Computed values

compound  functional  remark  n(633 nm)
amorphous Sn58Ga25Zn17 oxide  r2SCAN with HSE06's shift  a learned potential made the glass  2.034
indium germanium tin oxide glass (Ge/(In+Ge+Sn) = 0.28, Sn/(In+Ge+Sn) = 0.09)  r2SCAN with HSE06's shift  a learned potential made the glass  2.036
B0.681C0.319:H glass (28 at.% H, mass density 1.775 g cm⁻³)  r2SCAN with HSE06's shift  a learned potential made the glass; this method failed a lab check: refractive index  2.712